Calculated properties

Task: estimate the rev-vdW-DF2 result for IrO2 (iridium oxide) [R-3m].
Answer: DOS within ~0.2 eV of EF 0.891 states/eV per atom and average Fermi velocity 2.325 10⁵ m/s

Task: estimate the r2SCAN+rVV10 result for AlPSe4 [I222] (remark: without LO-TO splitting).
Answer: highest Γ-point phonon frequency 472 cm⁻¹

Q: What does HSE06+SOC give for electrons in the conduction band of Rb2KRhF6 [Fm-3m]?
A: The highest power factor normalised by the relaxation time at room temperature is 16 ×10¹⁰ W/(m K² s), the highest power factor normalised by the relaxation time at 600 K is 19 ×10¹⁰ W/(m K² s) and the highest power factor normalised by the relaxation time at 900 K is 17 ×10¹⁰ W/(m K² s).

Task: estimate the PBEsol result for orthorhombic potassium cyanide [Pmmn] (remark: without LO-TO splitting).
Answer: highest Γ-point phonon frequency 2098 cm⁻¹